Computed values

Within HSE06+D3, GeCl<sub>3</sub>F<sub>3</sub>Si in C2/m (at 1 GPa) is found to have a maximum first-shell Si–neighbour separation r<sub>max</sub> of 2.006 Å and a (V − V<sub>0</sub>)/V<sub>0</sub> of -11.12 %.